Computed values

According to r²SCAN, Ag<sub>2</sub>PbGeS<sub>4</sub> (#40) has a frequency of the highest polar LO mode of 401 cm⁻¹.